compound  symmetry  system  functional  result
CaRh<sub>6</sub>Si<sub>4</sub>  P-6m2, hexagonal  -  r2SCAN  ρλ along the worst axis 21.5 ×10⁻¹⁶ Ω m²
Na<sub>2</sub>GeS<sub>3</sub>  P2<sub>1</sub>/c, monoclinic  holes  HSE06+SOC  maximum PF/τ at 300 K 5.2 ×10¹⁰ W/(m K² s); maximum PF/τ at 600 K 10 ×10¹⁰ W/(m K² s); maximum PF/τ at 900 K 13 ×10¹⁰ W/(m K² s)